Calculated properties

With r2SCAN, we obtain for monoclinic FeSc₂C₂ (space group No. 12) (remark: other calculations of this phase find no net moment) a net magnetic moment of 1.60 μB/formula unit.
Calculations on tetragonal Cu₂AgPSe₄ (space group No. 121) with r2SCAN yield a net magnetic moment of 0.00 μB/formula unit.
With PBEsol, we obtain for cubic HfRaF₆ (space group No. 225) a net magnetic moment of 0.00 μB/formula unit.
Calculations on monoclinic Ag₄Ba₃ (space group No. 12) with r2SCAN+rVV10 yield a net magnetic moment of 0.00 μB/formula unit.
Calculations on Sc4Pt3Sn (space group P4/mmm) with r2SCAN yield a net magnetic moment of 0.00 μB/formula unit.
Calculations on monoclinic RuCr₂S₅ (space group No. 14) with r2SCAN+rVV10 yield a net magnetic moment of 0.00 μB/formula unit.
Calculations on molysite (FeCl₃) (space group No. 148) with rVV10 (remark: not the ground state) yield a net magnetic moment of 5.00 μB/formula unit.
With r2SCAN+rVV10, we obtain for RbYSn2O6 (space group P21/c) a net magnetic moment of 0.00 μB/formula unit.
With r2SCANh, we obtain for hexagonal Be₇B₂C₃ (space group No. 186) a net magnetic moment of 0.00 μB/formula unit.
With PBEsol, we obtain for HfFeGe (space group I4/mmm) a net magnetic moment of 1.56 μB/formula unit.
With r2SCAN+U, we obtain for tetragonal Mn₂ZnF₆ (space group No. 136) a net magnetic moment of 0.00 μB/formula unit.
Calculations on tetragonal OsRuLaSi₂ (space group No. 119) with r2SCAN yield a net magnetic moment of 0.00 μB/formula unit.
Calculations on cubic NiMnHf₂ (space group No. 225) with r2SCAN yield a net magnetic moment of 0.99 μB/formula unit.
Calculations on trigonal MoTl₄O₅ (space group No. 159) with r2SCAN yield a net magnetic moment of 0.00 μB/formula unit.
With WC, we obtain for MnSn2 (space group I4/mcm) (remark: other calculations of this phase find no net moment) a net magnetic moment of 2.50 μB/formula unit.
With HISS, we obtain for hexagonal Ni₃ZnMg₄O₈ (space group No. 187) (remark: another spin order may be lower) a net magnetic moment of 6.00 μB/formula unit.
Calculations on Bi16Mg7InO48 (space group Fmmm) with r2SCAN yield a net magnetic moment of 0.00 μB/formula unit.
Calculations on tetragonal FeCs₂F₄ (space group No. 139) with PBE0 (remark: other calculations of this phase find no net moment) yield a net magnetic moment of 4.00 μB/formula unit.
Calculations on triclinic OsCoSr₂O₆ (space group No. 2) with r2SCAN+U yield a net magnetic moment of 0.00 μB/formula unit.
With revTPSS, we obtain for FeCoPdAu (space group Pmmm) (remark: another spin order may be lower) a net magnetic moment of 5.30 μB/formula unit.
Calculations on orthorhombic Pd₂CuCo₉ (space group No. 71) with vdW-DF-cx (remark: another spin order may be lower) yield a net magnetic moment of 16.00 μB/formula unit.
With r2SCAN, we obtain for orthorhombic Ga₅Ru₆Sc (space group No. 65) a net magnetic moment of 1.51 μB/formula unit.
With LDA, we obtain for rhombohedral SnMnTlKI₆ (space group No. 146) (remark: another spin order may be lower) a net magnetic moment of 5.0 μB/formula unit.
With HSE06, we obtain for tetragonal Ag₄Cu₄Co (space group No. 139) (remark: not the ground state) a net magnetic moment of 1.99 μB/formula unit.
Calculations on orthorhombic Ca₄Ga₆O₁₄ (space group No. 42) with HSE06 yield a net magnetic moment of 0.00 μB/formula unit.
With r2SCAN+rVV10, we obtain for Cu2ZnSiS4 (space group I-42m) a net magnetic moment of 0.00 μB/formula unit.
Calculations on KLiOsBr6 (space group P-31c) with r2SCAN+rVV10 yield a net magnetic moment of 2.00 μB/formula unit.
Calculations on BaSr2NiSi2O8 (space group P-3m1) with r2SCAN+rVV10 (remark: another spin order may be lower) yield a net magnetic moment of 2.00 μB/formula unit.
Calculations on ZnTi₂N MAX phase with PBE yield a net magnetic moment of 0.00 μB/formula unit.
Calculations on tetragonal In₂CdGeAs₄ (space group No. 121) with r2SCAN+rVV10 yield a net magnetic moment of 0.00 μB/formula unit.
With PBE, we obtain for tetragonal MnCs₂H₅F (space group No. 107) (remark: another spin order may be lower) a net magnetic moment of 3.00 μB/formula unit.
Calculations on SrLaSb (space group I4/mmm) with r2SCAN (remark: the magnetic order is undecided) yield a net magnetic moment of 0.53 μB/formula unit.